## FeOsO4 (P21212), double counting: following, kelvin: 600
PBEsol+DMFT at 600 K results
proportion of states on the magnetic ions at the poorer edge of the DMFT band gap, defined as 0 if the gap is absent or set by a broad band: 0.00 %

## AgHf2TeO8 (Cmmm)
r2SCAN results
dNN(Te–O): 1.91 angstrom
dNN(Hf–O): 2.05 angstrom
dNN(Ag–O): 2.09 angstrom